First-principles data

CaMg₂BiAs (P3m1) / r2SCAN+rVV10 / calculated rate of change of the minimum vertical gap with the natural logarithm of volume: -3.48 eV / bulk modulus: 46.7 GPa
C₅H₇BClNO₂ (Pc) / r2SCAN+rVV10 / calculated rate of change of the minimum vertical gap with the natural logarithm of volume: 0.26 eV / bulk modulus: 15.9 GPa